Simulation summary

We ran PBEsol+DMFT on a neutral gallium vacancy defect (VGa) in Cu2MnGaSe4 (I-42m, no. 121) (cell size N_atoms = 32) and found that its max. long-lived d moment (PM state) is 4.354 μB and its max. instantaneous d moment is 4.415 μB.